Simulation summary

compound  space group  case  functional  remark  result
C₁₅H₁₅F₃N₂O₂S  #2  -  r2SCAN+rVV10  -  number of 2p electrons per carbon atom in filled states 2.6; DOS-weighted average of E − E_VBM over occupied C 2p states -5.35 eV; number of 1s electrons per hydrogen atom in filled states 0.7; DOS-weighted average of E − E_VBM over occupied H 1s states -5.77 eV; number of 2p electrons per oxygen atom in filled states 4.5; DOS-weighted average of E − E_VBM over occupied O 2p states -4.18 eV
barium cerium chloride BaCeCl₅  #15  -  r2SCAN+U  -  mass density 3.94 g cm⁻³; E_compound − E_competing phases 3 meV per atom
sodium magnesium tin telluride Na₂MgSnTe₄  #121  -  hybrid DFT (HSE06)  -  computed band-gap energy 1.26 eV
2H delafossite silver cobalt oxide  -  -  r2SCAN+rVV10  -  mass density 7.68 g cm⁻³; E_compound − E_competing phases -107 meV per atom; cohesive energy 4.50 eV per atom
copper plutonium chloride CuPuCl₆  #12  -  r2SCAN+rVV10  -  computed minimum direct band gap 0.79 eV; computed electronic band gap Eg with SOC included 0.66 eV
zirconium manganese silicide Zr₃Mn₄Si₄  #71  -  DFT (r2SCAN)  -  bulk modulus K 124 GPa
Mo2O2BrCl7  P1  -  r2SCAN+D3(BJ)  -  average Br nearest-neighbor distance 2.446 Å
Ta4Nb4Mo  I4/mmm  -  DFT-PBEsol  -  lowest optical phonon frequency at Γ (imaginary shown as negative) 98.14 cm-1
K2Li2SSe  P4mm  -  DFT-PBEsol  without LO-TO splitting  ω_max(Γ) 392 cm-1
rubidium sodium uranium sulfide Rb₃NaU₂S₆  #12  -  hybrid DFT (HSE06)  -  computed band-gap energy 2.43 eV
NaNbSeS  P63mc  at 600 K  DFT (r2SCAN)  -  lattice contribution to the thermal conductivity along a within one grain of size 100 nm 5.0 W/(m K); single-grain lattice thermal conductivity κl (b axis, 100 nm grain) 5.0 W/(m K); κL ∥ c (within one 100 nm grain) 1.2 W/(m K)
thallium silver scandium bromide TlAgScBr₆  #5  -  hybrid DFT (HSE06)  -  largest magnitude of the magnetisation integrated over one Ag-centred atomic sphere 0.29 Bohr magnetons; largest magnitude of the magnetisation integrated over one Br-centred atomic sphere 0.14 Bohr magnetons